B2 Co2 Y1 (#139) by r2SCAN → S_vib(50 K) 4.0 J/(mol K), S_vib(100 K) 20.5 J/(mol K), S_vib(200 K) 60.0 J/(mol K), S_vib(298 K) 95.0 J/(mol K), S_vib(600 K) 170.0 J/(mol K), S_vib(1000 K) 231.0 J/(mol K)
strontium digermanide (SrGe2) (#166) by r2SCAN → E_hull 37 meV/atom, energy of cohesion 3.72 eV/atom, D(EF) 0.13 per eV per atom, bare electronic specific heat coefficient γ 0.90 mJ/(mol K²), density 4.85 g/cm^3
Ga4 La2 Ni1 Pd3 (#115) by r2SCAN → E_hull 16 meV/atom, energy of cohesion 4.40 eV/atom, D(EF) 0.63 per eV per atom, bare electronic specific heat coefficient γ 15.0 mJ/(mol K²), density 8.11 g/cm^3
BiSb2 (C2/m) by r2SCAN+rVV10 → E_hull 57 meV/atom, energy of cohesion 2.67 eV/atom, D(EF) 0.016 per eV per atom, bare electronic specific heat coefficient γ 0.12 mJ/(mol K²), density 7.30 g/cm^3, formation energy with SOC 0.057 eV/atom; vs expt.: BiSb2 (R-3m): density = 7.864 g/cm³ (282.85 K, specific gravity of Bi-Sb alloy)
CuSeO4 (Pnma) by r2SCAN → S_vib(50 K) 9.6 J/(mol K), S_vib(100 K) 33.6 J/(mol K), S_vib(200 K) 82.2 J/(mol K), S_vib(298 K) 121.8 J/(mol K), S_vib(600 K) 208.8 J/(mol K), S_vib(1000 K) 280.8 J/(mol K)
Al5 As6 Ga1 (#21) by r2SCAN → lowest zone-center optical phonon frequency (negative if imaginary) 88.52 1/cm, average linear CTE at 300 K 4.645 ppm/K, average Grüneisen parameter at 300 K 0.658, constant-pressure heat capacity at 300 K 266.4 J/(mol K), S(298.15 K) 328.0 J/(mol K)
Au1 In1 Mg6 (#123) by r2SCAN → E_hull 56 meV/atom, energy of cohesion 2.23 eV/atom, D(EF) 0.33 per eV per atom, bare electronic specific heat coefficient γ 6.32 mJ/(mol K²), density 4.64 g/cm^3, formation energy with SOC -0.224 eV/atom
Mg5 Zn6 (#65) by r2SCAN → E_hull 39 meV/atom, energy of cohesion 1.68 eV/atom, D(EF) 0.25 per eV per atom, bare electronic specific heat coefficient γ 6.5 mJ/(mol K²), density 4.45 g/cm^3
Fe9 S1 Se7 (#216) by PBEsol+DMFT → electronic specific heat coefficient 531.9 mJ/(mol K²)
TiAu5 (Cmmm) by PBEsol+DMFT → electronic specific heat coefficient 19.638 mJ/(mol K²)
In3 La2 N5 (#31) by PET-MAD, harmonic, on a structure that the potential relaxed and DFT didn't → upper edge divided by lower edge of the lowest-frequency gap in the phonon spectrum computed with a machine-learning force field (1 without a gap) 1, zero-point energy from a machine-learned potential 53.1 meV/atom, S_vib (298 K, MLIP) 254 J/(mol K)
Ca1 O4 Ti2 (#63) by r2SCAN+U → molar heat capacity at constant volume at 50 K 9.1 J/(mol K), molar heat capacity at constant volume at 100 K 43.4 J/(mol K), molar heat capacity at constant volume at 200 K 104.3 J/(mol K), molar heat capacity at constant volume at 298 K 135.1 J/(mol K), molar heat capacity at constant volume at 600 K 163.1 J/(mol K), molar heat capacity at constant volume at 1000 K 170.1 J/(mol K)
Fe1 Ga1 Mn1 Mo1 (#216) by PBEsol+DMFT → electronic specific heat coefficient 2.352 mJ/(mol K²)
a-C84Si9O7 (ρ = 2.307 g/cm³) by r2SCAN+rVV10 (remark: a learned potential made the glass) → lattice vibrational entropy at 300 K 0.879 k_B per atom, zero-point energy 147 meV/atom
SrPd5Au7 (Imm2) by r2SCAN → E_hull 39 meV/atom, energy of cohesion 3.83 eV/atom, D(EF) 0.41 per eV per atom, bare electronic specific heat coefficient γ 12.7 mJ/(mol K²), density 14.09 g/cm^3, formation energy with SOC -0.268 eV/atom
Sc3Si (P42/n) by r2SCAN → E_hull 36 meV/atom, energy of cohesion 4.69 eV/atom, D(EF) 0.94 per eV per atom, bare electronic specific heat coefficient γ 8.88 mJ/(mol K²), density 3.14 g/cm^3